Simulation summary

We ran r2SCAN on CoAg (R-3m) (remark: another spin order may be lower) and found that its net moment is 1.84 μB per formula unit.
When BiInMn2O6 (R3) is calculated with r2SCAN, the net moment is 7.99 μB per formula unit.
We ran r2SCAN+rVV10 on Ag2ZnSnS3 (P1) and found that its net moment is 0.00 μB per formula unit.
We ran r2SCAN on BaSrCaFeO6 (P42/mmc) (remark: another spin order may be lower) and found that its net moment is 4.0 μB per formula unit.